Computed values

When KMgSbBr6 (P312) is calculated with SCAN, the unit cell volume is 308.2 Å³ and the number of atoms in the cell is 9.

We ran GGA-PBE on InAl3O6 (Cm, #8) and found that its volume of the unit cell is 217.7 Å³, its number of formula units Z is 2 and its volume per atom is 10.89 Å³.